formula, space group, functional, result
Hg3AsSe4Br, #186, r2SCAN and r2SCAN+rVV10, high-frequency dielectric constant ε_∞ 8.33; ionic dielectric constant 8.63; real part of the refractive index 2.89; double refraction 0.589; sub-bandgap reflectance 0.236; optical polarizability 41.8 Å³ per formula unit
CsCuNpS3, Cmcm, HSE06, high-frequency dielectric constant ε_∞ 5.47; real part of the refractive index 2.34; double refraction 0.515; sub-bandgap reflectance 0.161; optical polarizability 22.2 Å³ per formula unit
ordered GeTe0.5Se0.5, #6, HSEsol, high-frequency dielectric constant ε_∞ 25.49; lowest optical phonon frequency at Γ 65 cm⁻¹; frequency of the highest optical mode at the Γ point (LO–TO splitting included) 198 cm⁻¹
Sr2Sc2(B2O5)(BO3)2, P-1, HSE06, high-frequency dielectric constant ε_∞ 3.02; real part of the refractive index 1.74; double refraction 0.113; sub-bandgap reflectance 0.072; optical polarizability 21.2 Å³ per formula unit